## Sc6As2S(310) slab (#12)
r2SCAN results
remark: on (310), with the saddle 0.26 eV below the gas
ΔE‡_diss from NH3(g) (r²SCAN): 0.00 eV